| compound | symmetry | method | result |
|---|---|---|---|
| silver mercury vanadium oxide AgHgVO<sub>4</sub> | Pnma | r²SCAN | unit cell volume (Z = 4) 398.7 Å³; volume per atom 14.24 Å³ |
| Ge<sub>2</sub>CdO<sub>2</sub>I<sub>2</sub> | C2/m | vdW-DF3-opt2 | unit cell volume 320.9 Å³; number of formula units Z 2 |
| rhombohedral Al<sub>4</sub>C<sub>3</sub> | R-3m | r²SCAN | unit cell volume (hexagonal axes, 21 atoms) 240.6 Å³ |
| NH<sub>4</sub>AlGeO<sub>4</sub> | I-4 | r²SCAN | unit cell volume 231.9 Å³; number of atoms in the cell 22; volume per atom 10.54 Å³ |
| Zn<sub>2</sub>Sn<sub>2</sub>P<sub>2</sub>BiSb | P1 | HSE | unit cell volume (8 atoms) 218.2 Å³ |
| SrMnO3 | C2221 | r²SCAN | unit cell volume 463.6 Å³; number of atoms in the cell 40 |
| A15 Ti<sub>3</sub>Sb | - | r²SCAN | unit cell volume 141.4 Å³; number of atoms in the cell 8 |
| HfTiSi2 | Pmmm | GGA-PBE | unit cell volume 64.52 Å³; number of formula units Z 1 |
| strontium lutetium oxide SrLu<sub>2</sub>O<sub>4</sub> | Fd-3m | MACE-MPA-0 (machine-learned potential) | unit cell volume (Z = 8) 889.3 Å³; volume per atom 15.88 Å³ |
| UO<sub>2</sub>(IO<sub>3</sub>)<sub>2</sub> | P2<sub>1</sub>/c | r²SCAN | unit cell volume (Z = 2) 357.7 Å³; volume per atom 16.26 Å³ |
| Ni-Rh-Cu-Al compound NiRhCuAl | Pmm2 | PET-OMat-S (machine-learned potential) | unit cell volume (Z = 1) 50.59 Å³ |
| thorium nickel phosphide ThNi<sub>2</sub>P<sub>2</sub> | I4/mmm | r²SCAN | unit cell volume (Z = 2) 154.3 Å³ |